DFT results

Ni<sub>15</sub>Al<sub>4</sub> [P4/mmm] by EAM (force field) → unit cell volume 217.3 Å³, number of atoms in the cell 19
Cu6Ga2BiSb [P-6m2] by PET-OMAD-S (machine-learned potential) → volume of the unit cell 164.7 Å³, number of formula units Z 1